| formula | symmetry | case | theory | remark | result | experiment |
|---|---|---|---|---|---|---|
| PtMo | Pmma | - | PBEsol+DMFT | - | electronic specific-heat coefficient γ 4.228 mJ/(mol K²) | - |
| InCo3La6 | P21/m | - | r2SCAN | - | convex hull distance ΔE_hull 151 meV per atom; energy of cohesion 4.07 eV atom⁻¹; DOS at the Fermi level 0.73 per eV per atom; bare Sommerfeld coefficient 17.3 mJ/(mol K²); theoretical density 6.54 g/cm^3 | - |
| Co2Si3 | Pcca | - | PBEsol+DMFT at 600 K with a fixed double counting | - | magnetic-ion contribution to the states at the poorer edge of the DMFT gap (0 if there is no gap or a wide band sets it) 0.00 %; electronic heat capacity coefficient by DMFT 6.90 mJ/(mol K²) | - |
| InCu2Te3 | Cc | - | r²SCAN+rVV10 | - | convex hull distance ΔE_hull 2 meV per atom; energy of cohesion 3.31 eV atom⁻¹; DOS at the Fermi level 0.41 per eV per atom; bare Sommerfeld coefficient 5.76 mJ/(mol K²); theoretical density 6.21 g/cm^3; ΔEf with SOC -0.239 eV atom⁻¹ | - |
| IrRhAl2 | Fm-3m | - | PBEsol+DMFT | - | electronic specific-heat coefficient γ 3.360 mJ/(mol K²) | - |
| AuK3I | P21/m | - | r²SCAN+rVV10 | - | convex hull distance ΔE_hull 66 meV per atom; energy of cohesion 2.33 eV atom⁻¹; DOS at the Fermi level 0.24 per eV per atom; bare Sommerfeld coefficient 2.85 mJ/(mol K²); theoretical density 3.60 g/cm^3; ΔEf with SOC -0.711 eV atom⁻¹ | - |
| NpMn2Ge2 | I4/mmm | - | r2SCAN | - | convex hull distance ΔE_hull 0.0 meV per atom; energy of cohesion 4.23 eV atom⁻¹; DOS at the Fermi level 0.30 per eV per atom; bare Sommerfeld coefficient 3.50 mJ/(mol K²); theoretical density 8.85 g/cm^3; ΔEf with SOC -0.485 eV atom⁻¹ | - |
| BaAl4Sb2O12 | I4/m | - | r2SCAN | - | isochoric heat capacity CV at T = 50 K 32 J/(mol K); isochoric heat capacity CV at T = 100 K 93 J/(mol K); isochoric heat capacity CV at T = 200 K 234 J/(mol K); isochoric heat capacity CV at T = 298 K 325 J/(mol K); isochoric heat capacity CV at T = 600 K 426 J/(mol K); isochoric heat capacity CV at T = 1000 K 456 J/(mol K) | - |
| Cu2NiCa | R-3m | - | r2SCAN | - | convex hull distance ΔE_hull 18 meV per atom; energy of cohesion 3.73 eV atom⁻¹; DOS at the Fermi level 0.43 per eV per atom; bare Sommerfeld coefficient 4.08 mJ/(mol K²); theoretical density 6.19 g/cm^3 | - |
| Ta | P-421m | - | r2SCAN | - | superconducting gap parameter Δ 0.41 meV; spread in the pairing gap Δ 28 %; London penetration length 140 nm; superconducting coherence length 51 nm; phonon-enhanced Sommerfeld coefficient 3.5 mJ/(K² mol of formula units); D(EF) including both spins 0.91 per eV per atom | Ta (Im-3m): Sommerfeld coefficient = 5.9 mJ/(mol K²) (normal state, low-temperature heat capacity) |
| GaFeV6 | Amm2 | - | r2SCAN | - | convex hull distance ΔE_hull 71 meV per atom; energy of cohesion 4.55 eV atom⁻¹; DOS at the Fermi level 0.78 per eV per atom; bare Sommerfeld coefficient 14.72 mJ/(mol K²); theoretical density 6.82 g/cm^3 | - |
| AlZnHfSc | P4mm | - | r2SCAN | - | convex hull distance ΔE_hull 74 meV per atom; energy of cohesion 4.23 eV atom⁻¹; DOS at the Fermi level 0.35 per eV per atom; bare Sommerfeld coefficient 3.32 mJ/(mol K²); theoretical density 7.14 g/cm^3; ΔEf with SOC -0.368 eV atom⁻¹ | - |
| SrAg2InS4 | I-42m | - | r2SCAN | - | convex hull distance ΔE_hull 22 meV per atom; energy of cohesion 3.63 eV atom⁻¹; DOS at the Fermi level 0.26 per eV per atom; bare Sommerfeld coefficient 4.96 mJ/(mol K²); theoretical density 4.93 g/cm^3 | - |
| C40 VSi2 | - | - | PBEsol+DMFT | - | electronic specific-heat coefficient γ 6.930 mJ/(mol K²) | Sommerfeld coefficient = 6.06 mJ/(mol K²) (low-temperature specific heat) |
| PtSeS | C2/m | - | r²SCAN+rVV10 | - | isochoric heat capacity CV at T = 50 K 15.6 J/(mol K); isochoric heat capacity CV at T = 100 K 38.7 J/(mol K); isochoric heat capacity CV at T = 200 K 60.9 J/(mol K); isochoric heat capacity CV at T = 298 K 68.1 J/(mol K); isochoric heat capacity CV at T = 600 K 72.9 J/(mol K); isochoric heat capacity CV at T = 1000 K 74.1 J/(mol K) | - |
| TaCoSr2O6 | Fm-3m | - | r²SCAN+U | - | isochoric heat capacity CV at T = 50 K 32 J/(mol K); isochoric heat capacity CV at T = 100 K 87 J/(mol K); isochoric heat capacity CV at T = 200 K 158 J/(mol K); isochoric heat capacity CV at T = 298 K 194 J/(mol K); isochoric heat capacity CV at T = 600 K 232 J/(mol K); isochoric heat capacity CV at T = 1000 K 243 J/(mol K) | - |
| NiSc3Si3 | C2/m | temperature: 300 | PET-MAD, anharmonic (SCPH), at 300 K, on a structure that the potential relaxed and DFT didn't | - | MLIP-based SCPH volume V at room temperature 16.89 A^3/atom; SCPH vibrational entropy S_vib at room temperature (MLIP) 174.3 J/(mol K) | - |
| Rh14FeCr | P4/mmm | - | r2SCAN | - | convex hull distance ΔE_hull 14 meV per atom; energy of cohesion 5.33 eV atom⁻¹; DOS at the Fermi level 1.12 per eV per atom; bare Sommerfeld coefficient 42.1 mJ/(mol K²); theoretical density 11.8 g/cm^3 | - |
| FeCo4Ge | C2/m | - | r2SCAN | - | convex hull distance ΔE_hull 89 meV per atom; energy of cohesion 4.62 eV atom⁻¹; DOS at the Fermi level 0.72 per eV per atom; bare Sommerfeld coefficient 10.26 mJ/(mol K²); theoretical density 8.78 g/cm^3 | - |
| Pt6CoW | Fmmm | on the lattice of WCoNi6 | PBEsol+DMFT | - | electronic specific-heat coefficient γ 15.592 mJ/(mol K²) | - |
| NiAl with iron occupying 1 out of 10 nickel sites and indium occupying 3 out of 10 aluminum sites | - | - | r2SCAN | it fails the test of stability | volume change on formation from the elements -13.37 %; heat of formation -0.4224 eV/atom; energy relative to competing phases 0.1068 eV/atom | - |
| Al4PtNiCo4Ir2Ti4 | I-42m | -2% uniaxial strain along [001] | PBEsol+DMFT | - | electronic specific-heat coefficient γ 60.78 mJ/(mol K²) | - |
| amorphous Hf50Lu28La22 oxide | - | - | r²SCAN+rVV10 | a learned potential made the glass | vibrational entropy at room temperature 2.74 k_B per atom; energy of zero-point motion 60.5 meV per atom | - |
| IrCo2 | C2/m | - | PBEsol+DMFT | - | electronic specific-heat coefficient γ 38.52 mJ/(mol K²) | - |
| BiGa2Y | P4/mmm | - | r2SCAN | - | convex hull distance ΔE_hull 166 meV per atom; energy of cohesion 3.44 eV atom⁻¹; DOS at the Fermi level 0.27 per eV per atom; bare Sommerfeld coefficient 2.60 mJ/(mol K²); theoretical density 7.86 g/cm^3; ΔEf with SOC -0.401 eV atom⁻¹ | - |
| V2FePd | P4/mmm | - | r2SCAN | - | convex hull distance ΔE_hull 135 meV per atom; energy of cohesion 4.58 eV atom⁻¹; DOS at the Fermi level 0.76 per eV per atom; bare Sommerfeld coefficient 7.12 mJ/(mol K²); theoretical density 8.51 g/cm^3 | - |
| MnCo3Ni4Al8 | I4/mmm | - | PBEsol+DMFT | - | electronic specific-heat coefficient γ 26.40 mJ/(mol K²) | - |
| V2CGe | C2/m | - | PBEsol+DMFT | - | electronic specific-heat coefficient γ 10.320 mJ/(mol K²) | V2CGe (MAX phase, P63/mmc): Sommerfeld coefficient = 19 mJ/(mol K²) (low-temperature heat capacity) |
| La8RuRh3 | C222 | - | r2SCAN | - | convex hull distance ΔE_hull 32 meV per atom; energy of cohesion 5.01 eV atom⁻¹; DOS at the Fermi level 0.82 per eV per atom; bare Sommerfeld coefficient 23.3 mJ/(mol K²); theoretical density 6.36 g/cm^3 | - |
| BaZnC2N4 | Pbca | - | r2SCAN | - | vibrational entropy S_vib at T = 50 K 17.6 J/(mol K); vibrational entropy S_vib at T = 100 K 54.4 J/(mol K); vibrational entropy S_vib at T = 200 K 119.2 J/(mol K); vibrational entropy S_vib at T = 298 K 168.8 J/(mol K); vibrational entropy S_vib at T = 600 K 276.0 J/(mol K); vibrational entropy S_vib at T = 1000 K 365.6 J/(mol K) | - |
| AgIr2HfMg2 | P4/mmm | - | r²SCAN, harmonic | - | band-edge frequency ratio f_upper/f_lower of the first phononic bandgap calculated with r2SCAN (1 if no gap exists) 1; E_ZPE (r2SCAN) 30.0 meV per atom; r2SCAN phonon entropy Sph(298 K) 210.6 J/(mol K) | - |
| BaIr2GaB | I4mm | - | r2SCAN | - | convex hull distance ΔE_hull 28 meV per atom; energy of cohesion 5.66 eV atom⁻¹; DOS at the Fermi level 0.13 per eV per atom; bare Sommerfeld coefficient 1.60 mJ/(mol K²); theoretical density 10.01 g/cm^3; ΔEf with SOC -0.581 eV atom⁻¹ | - |